1. LiCaNi2N2 (lithium calcium nickel nitride) (P-4m2): DFT-r2SCAN unit-cell volume 75.84 Å³, number of atoms in the cell 6, volume per atom 12.64 Å³
2. Zn3TeS2 (Cc): DFT-r2SCAN unit-cell volume 534.5 Å³, number of atoms in the cell 24
3. NaCuHgTe2 (sodium copper mercury telluride) (P-4m2): SCAN unit-cell volume 139.5 Å³, number of formula units Z 1
4. Rb2KPuO5 (rubidium potassium plutonium oxide) (Immm): r2SCAN+U unit-cell volume 345.2 Å³, number of formula units Z 2
5. ruthenium diboride (Pmmn): PET-OMat-S (machine-learned potential) unit-cell volume 54.00 Å³, number of atoms in the cell 6
6. RbK2SmV2O8 (P-3m1): DFT-r2SCAN unit-cell volume 240.1 Å³, number of atoms in the cell 14
7. Pd-Bi compound Pd2Bi (Cmc21): MACE-MPA-0 (machine-learned potential) unit-cell volume (24 atoms) 466.3 Å³
8. rock-salt germanium carbide (Fm-3m): MACE-MPA-0 (machine-learned potential) unit-cell volume 88.36 Å³, number of atoms in the cell 8
9. Cr3Ru5As4 (chromium ruthenium arsenide) (Pm): DFT-PBE unit-cell volume 175.2 Å³, number of atoms in the cell 12
10. Ni-Cu-In compound Ni3Cu3In2 (Pmm2): DFT-r2SCAN unit-cell volume 105.5 Å³, number of formula units Z 1, volume per atom 13.19 Å³
11. Sc-In compound Sc2In (P63/mmc): DFT-PBEsol unit-cell volume 133.0 Å³, number of formula units Z 2
12. KLi3Te2 (potassium lithium telluride) (P4/nmm): DFT-r2SCAN unit-cell volume 317.9 Å³, number of formula units Z 2
13. K4Bi2H (P42/mbc): DFT-r2SCAN unit-cell volume 1029 Å³, number of formula units Z 4, volume per atom 36.74 Å³
14. Au-Sn compound AuSn (P6/mmm): MACE-MPA-0 (machine-learned potential) (remark: doubtful: it relaxed to a cell whose proportions differ from the given one's by over 8%) unit-cell volume (6 atoms) 149.5 Å³
15. Ti3Au3Zn3AlGa2 (P-1): r2SCAN+D3(BJ)-ATM unit-cell volume 185.5 Å³, number of atoms in the cell 12, volume per atom 15.46 Å³
16. Cu2HgSnS2Te2 (C2): DFT-PBEsol unit-cell volume (Z = 2) 398.4 Å³, volume per atom 24.90 Å³
17. Hf2Ti3Si3 (hafnium titanium silicide) (P63/mcm): DFT-r2SCAN unit-cell volume (Z = 2) 272.2 Å³
18. aluminium niobate (P21212): MS1 unit-cell volume (Z = 2) 122.9 Å³
19. Ni-Ru compound Ni5Ru3 (Amm2): vdW-DF3-opt1 unit-cell volume (Z = 2) 186.1 Å³
20. LiAg2As (lithium silver arsenide) (Fm-3m): SevenNet-l3i5 (machine-learned potential) unit-cell volume (16 atoms) 276.7 Å³
21. MgOCl (C2/m): MACE-MPA-0+D3(BJ) (machine-learned potential) unit-cell volume 184.8 Å³, number of atoms in the cell 12
22. Mn4AlSiO8 (P-1): PBE+U unit-cell volume (28 atoms) 332.1 Å³
23. Na3Sr2NpS6 (sodium strontium neptunium sulfide) (C2/m): r2SCAN+rVV10 unit-cell volume 580.1 Å³, number of formula units Z 2, volume per atom 24.17 Å³
24. BiGa3Te2 (bismuth gallium telluride) (I4/mmm): r2SCAN+rVV10 unit-cell volume (Z = 2) 301.6 Å³, volume per atom 25.13 Å³
25. Na4LiI5 (sodium lithium iodide) (Immm): DFT-PBEsol unit-cell volume (20 atoms) 628.3 Å³, volume per atom 31.42 Å³
26. Ta2WSi6 (tantalum tungsten silicide) (C222): DFT-r2SCAN unit-cell volume 252.7 Å³, number of formula units Z 2
27. TiZrW2N4 (titanium zirconium tungsten nitride) (Amm2): DFT-r2SCAN unit-cell volume 167.9 Å³, number of formula units Z 2
28. SiSn (P63mc): GFN1-xTB (tight binding) unit-cell volume 110.0 Å³, number of formula units Z 2
29. Al4SbAs3 (P3m1): DFT-PBEsol (remark: doubtful) unit-cell volume (8 atoms) 195.3 Å³, volume per atom 24.41 Å³
30. Cs2BaSnI6 (cesium barium tin iodide) (P4/m): DFT-PBEsol unit-cell volume 498.0 Å³, number of formula units Z 1
31. In6NP4As (P3m1): DFT-r2SCAN unit-cell volume (Z = 1) 293.0 Å³
32. NbMoS3Se (P3m1): DFT (LDA) unit-cell volume (Z = 1) 109.5 Å³